DFT results

1. Li₃NbO₄ (lithium orthoniobate) (Pmn2₁): DFT (r2SCAN) mass density 3.31 g/cm^3, formation energy with respect to competing phases 21 meV per atom, E_coh 5.42 eV/atom